[PET-OMAD-S (machine-learned potential)] TiN (titanium nitride): conventional cell volume = 74.24 Å³, number of atoms in the cell = 8
[DFT-r2SCAN] monoclinic HfP2O7 (hafnium pyrophosphate) in P2_1/c: cell volume = 571.6 Å³, number of atoms in the cell = 40, volume per atom = 14.29 Å³
[PET-OMat-S (machine-learned potential)] orthorhombic Rb2Na2HfS4 in C222: unit cell volume (Z = 2) = 609.0 Å³
[DFT-r2SCAN] HfZrSe4 in I-4m2: unit cell volume (12 atoms) = 320.8 Å³